First-principles data

* PdAu2Sb4 (C2/m), 121Sb Mössbauer spectrum: r2SCAN meta-GGA mean IS (vs. InSb) -1.96 mm/s